Calculated properties

According to PBEsol, with HSE06's band energies, zinc-blende BeSe [F-43m] has a ρ_acoustic/ρ_total for holes, to the nearest 5% of 25 %, a τm (holes) of 110 fs, a μp along the axis of maximum hole mobility, from full matrix elements of 350 cm²/(V s), a magnitude of the Seebeck coefficient at a hole concentration of 10¹⁸ cm⁻³ in that model of 420 uV/K, a hole density-of-states effective mass (HSE06 bands) of 0.86 m_0 and a μ(m*_DOS/m0)^(3/2) for holes of 290 cm²/(V s).

At the PBEsol, with HSE06's band energies level, spinel ZnSc2S4 shows a ρ_acoustic/ρ_total for holes, to the nearest 5% of 5 %, a τm (holes) of 23 fs, a μp along the axis of maximum hole mobility, from full matrix elements of 48 cm²/(V s), a magnitude of the Seebeck coefficient at a hole concentration of 10¹⁸ cm⁻³ in that model of 480 uV/K, a hole density-of-states effective mass (HSE06 bands) of 1.22 m_0 and a μ(m*_DOS/m0)^(3/2) for holes of 64 cm²/(V s).